Simulation summary

tetragonal Pt₂AgIn in P4/mmm by r2SCAN (remark: without LO-TO splitting) -> maximum zone-center phonon frequency (no LO-TO splitting) 180 1/cm
tetragonal ordered Hf₀.₂₅Ti₀.₇₅Zn in I4/mmm by vdW-DF-cx (remark: without LO-TO splitting) -> maximum zone-center phonon frequency (no LO-TO splitting) 291 1/cm